hR3-CaSi2 was studied in DFT-r2SCAN, where its total magnetic moment equals 0.00 μB/formula unit.

Within DFT-PBEsol, Co2 Ga2 Ir1 Mn2 Pd1 (space group Pmmm) (remark: another spin order may be lower) is found to have a total magnetic moment of 8.99 μB per formula unit.

Zr5Sb2 (space group Ibam) was studied in DFT-r2SCAN, where its total spin moment per formula unit equals 0.00 μB.

Within DFT-r2SCAN, WCoRh (space group Imm2) (remark: another spin order may be lower) is found to have a net magnetic moment of 1.46 μB per formula unit.